Computed values

[SOGGA] KLu2FeSe6 [R-3, #148]: theoretical bandgap = 0.00 eV
[DFT-HSE06] C17H16AgClN2 [P-1, #2]: theoretical bandgap = 4.52 eV